With r²SCAN with HSE06 band edges, we obtain for $\mathrm{C_{O}}$ in scheelite-type strontium molybdate(VI) (#88) (remark: further charges may be stable) a zero-phonon line for hole capture in charge state +1 of 2.93 eV, a Franck-Condon shift d$_{FC}$ for capture of a hole by a center of charge +1 of 1.71 eV, an E$_{em}$ (radiative h⁺ capture, initial charge +1) of 1.23 eV and a free-to-bound emission linewidth at 300 K (hole capture in charge state +1) of 0.83 eV.

With r²SCAN, we obtain for PdMgEu (#62) a CIELAB lightness L* of 81, a CIELAB a* (+ red, − green) of 0.00, a yellowness (b*) of 8 and a C* value in CIELAB color space of 8.